DFT results

We ran r2SCAN meta-GGA on Hf2Zr2CuZnGa2 (R-3m) (2/2 superlattice) and found that its volumetric mass density is 9.364 g/cm^3, its ⟨dNN⟩ is 2.847 Å, its a-axis length is 4.663 Å, its c-axis length is 22.82 Å, its mean interatomic distance between zirconium and its 8 nearest neighbouring atoms is 2.855 Å and its mean interatomic distance between hafnium and its 8 nearest neighbouring atoms is 2.854 Å.

When Mg2Ti6Zn (I4/mmm) is calculated with r2SCAN+rVV10, the volumetric mass density is 4.17 g/cm^3, the energy above the convex hull of competing phases is 31 meV/atom, the atomisation energy per atom is 3.89 eV/atom and the density of states at the Fermi level is 0.64 per eV per atom.

When SrBi2W4O16 (C2/c) is calculated with r2SCAN+rVV10, the volumetric mass density is 8.04 g/cm^3 and the atomisation energy per atom is 6.03 eV/atom.

When CuPtO2 (Pmmm) is calculated with r2SCAN+U, the volumetric mass density is 10.10 g/cm^3, the energy above the convex hull of competing phases is 77 meV/atom and the density of states at the Fermi level is 0.28 per eV per atom.